intermetallic SrLa2Pd9 (No. 166) (P = 12 GPa) was studied in PBEsol+DMFT, where its Sommerfeld coefficient γ equals 10.90 mJ/(mol K²).